Calculated properties

Crystal	Space group	Theory	γ (r2SCAN) [mJ/(mol K²)]
PdCdAs	I4/mmm, No. 139	r²SCAN with the coupling to phonons	2.53
Nd2BC	C2/m	r²SCAN with the coupling to phonons	7.66
CsPb12	I4/mmm	r²SCAN with the coupling to phonons	35.23
Er2CuGa	P4/mmm, No. 123	r²SCAN with the coupling to phonons	7.56